Computed values

| Formula | Symmetry | Theory | Sizes of spin moments (with spin-orbit coupling, Np) [μB] | Net spin moment (with spin-orbit coupling) [μB per formula unit] |
|---|---|---|---|---|
| K3NpO2F5 | I41/amd | r2SCAN+U | 0.72 | 0.91 |